Calculated properties

Task: estimate the r2SCAN result for Ba2Sn2S3O3 [Fmmm].
Answer: volume of the unit cell 784.9 Å³, number of atoms in the cell 40 and volume per atom 19.62 Å³

Task: estimate the r2SCAN result for Zr2RuPt [Fm-3m, #225].
Answer: unit-cell volume (16 atoms) 288.2 Å³